Computed values

Na3Y3IrO8 (R-3m)
functional: DFT-r2SCAN
E(VB) − E(VB−1) in the spin channel of the valence-band maximum: 0.02 eV

Br1 Cl8 K2 (P1̄)
functional: r²SCAN+rVV10
E(VB) − E(VB−1) in the spin channel of the valence-band maximum: 0.01 eV

Br9 Cs3 Li2 Np1 (P3̄m1)
functional: r²SCAN+rVV10
E(VB) − E(VB−1) in the spin channel of the valence-band maximum: 0.00 eV

Br6 K1 Pu1 Rb2 (P2₁/c)
functional: r²SCAN+rVV10
E(VB) − E(VB−1) in the spin channel of the valence-band maximum: 0.00 eV
ΔE to VB top of opposite spin: 1.93 eV

Mg2 Mn3 O7 (P1̄)
functional: r²SCAN+U
E(VB) − E(VB−1) in the spin channel of the valence-band maximum: 0.09 eV

O9 Po1 Sb3 (Cmcm)
functional: DFT-r2SCAN
E(VB) − E(VB−1) in the spin channel of the valence-band maximum: 0.00 eV

Cl4 Cr1 V1 (C2/c)
functional: r²SCAN+U
E(VB) − E(VB−1) in the spin channel of the valence-band maximum: 0.20 eV

ZnMo2O4 (P1)
functional: r²SCAN+U
E(VB) − E(VB−1) in the spin channel of the valence-band maximum: 0.01 eV

LaMnInTe3 (Pnma)
functional: r²SCAN+rVV10
E(VB) − E(VB−1) in the spin channel of the valence-band maximum: 0.00 eV

sternbergite (AgFe2S3) (Cmce)
functional: DFT-r2SCAN
E(VB) − E(VB−1) in the spin channel of the valence-band maximum: 0.00 eV

NdGdZn2As2O2 (P4mm)
functional: DFT-r2SCAN
E(VB) − E(VB−1) in the spin channel of the valence-band maximum: 0.00 eV

K3Mn2Cl7 (I4/mmm)
functional: r²SCAN+U+rVV10
E(VB) − E(VB−1) in the spin channel of the valence-band maximum: 0.00 eV